Compound & Symmetry & Theory & Total magnetic moment [μB per formula unit] \\
\hline
ZrRu2O6 & Pmn21 & r2SCAN meta-GGA & 0.00 \\